DFT results

Formula & Symmetry & Method & Remark & Result \\
\hline
CdAl2Te4 & P-42m & r²SCAN & - & unit cell volume 230.4 Å³; number of atoms in the cell 7 \\
HfZr3 & P63/mmc & r²SCAN & - & unit cell volume 185.8 Å³; number of atoms in the cell 8; volume per atom 23.23 Å³ \\
Y2ScInN4 & I-4m2 & r²SCAN & - & unit cell volume 215.0 Å³; number of atoms in the cell 16 \\
Ba4Bi2S & I4/mmm & SOGGA & - & unit cell volume (Z = 2) 597.0 Å³; volume per atom 42.65 Å³ \\
Ca2MgNSb & P4/mmm & HSE & - & unit cell volume 103.6 Å³; number of formula units Z 1; volume per atom 20.72 Å³ \\
InAl4P5 & I-4m2 & MACE-MPA-0 (machine-learned potential) & - & unit cell volume 435.6 Å³; number of formula units Z 2; volume per atom 21.78 Å³ \\
Mg2PbSe4 & I-42m & r2SCAN+SOC & - & unit cell volume (14 atoms) 412.2 Å³ \\
BaZn2P2 & I4/mmm & BLYP & - & unit cell volume (Z = 2) 230.2 Å³ \\
marcasite-type osmium diantimonide & - & HSE & - & unit cell volume 127.5 Å³; number of atoms in the cell 6; volume per atom 21.25 Å³ \\
L10 PtHg & - & LDA & - & unit cell volume (Z = 1) 33.48 Å³ \\
NaSnBi3 & P21/m & r²SCAN & - & unit cell volume (10 atoms) 328.4 Å³ \\
Ge3SeSTe & C2/c & SevenNet-0 (machine-learned potential) & - & unit cell volume 567.8 Å³; number of formula units Z 4 \\
MnFeSe2I & I-42d & r2SCAN+rVV10 & - & unit cell volume 1089 Å³; number of atoms in the cell 40; volume per atom 27.23 Å³ \\
BaNiO3 & Pm-3m & PBEsol+U & doubtful & unit cell volume (Z = 1) 60.02 Å³; volume per atom 12.00 Å³ \\
MoNbAl2 & P4/mmm & MS1 & - & unit cell volume 63.60 Å³; number of formula units Z 1 \\
Ti3Fe5RuGe3 & Imm2 & HSE & - & unit cell volume (Z = 2) 288.8 Å³; volume per atom 12.03 Å³ \\
Cu2ScGaO4 & P-3m1 & LDA & - & unit cell volume (Z = 1) 91.91 Å³ \\
K2Ba2AsP & P-4m2 & r²SCAN & - & unit cell volume 230.2 Å³; number of formula units Z 1 \\
Ag2MgAlTe4 & I-4 & r2SCAN+rVV10 & - & unit cell volume (Z = 2) 499.0 Å³ \\
Y2PtGe & P21/m & r²SCAN & - & unit cell volume 182.8 Å³; number of formula units Z 2; volume per atom 22.85 Å³ \\
Ca2HfTe4 & Cmmm & r²SCAN & - & unit cell volume (Z = 2) 486.8 Å³ \\
SeIBr & R3 & r2SCAN+D4 & - & unit cell volume (hexagonal axes) 2044 Å³; number of atoms in the cell 54 \\
double perovskite Na2LiAlH6 & - & GGA-PBEsol & - & unit cell volume (40 atoms) 386.8 Å³ \\
Ce5Si3 & I4/mcm & r²SCAN & - & unit cell volume (Z = 4) 799.7 Å³; volume per atom 24.99 Å³ \\
PdNiAu6 & I4/mmm & r²SCAN & - & unit cell volume (Z = 2) 262.1 Å³ \\
Na5TlS4 & I-42d & r²SCAN & - & unit cell volume 1073 Å³; number of atoms in the cell 40 \\
InAl2PAs2 & Imm2 & r²SCAN & - & unit cell volume (Z = 2) 284.7 Å³ \\
FeCo2Ni & C2/m & MACE-MPA-0 (machine-learned potential) & - & unit cell volume (8 atoms) 90.60 Å³ \\
MgV2O4 & I41/amd & r²SCAN & - & unit cell volume (28 atoms) 294.6 Å³ \\
KAuCd2 & R3m & r²SCAN & - & unit cell volume (hexagonal axes, 12 atoms) 368.3 Å³; volume per atom 30.69 Å³ \\
MnFeP2 & Pmn21 & GGA-PBEsol & - & unit cell volume 88.15 Å³; number of atoms in the cell 8 \\
LaB4C2 & P4/mmm & SevenNet-0 (machine-learned potential) & - & unit cell volume 67.99 Å³; number of formula units Z 1; volume per atom 9.713 Å³ \\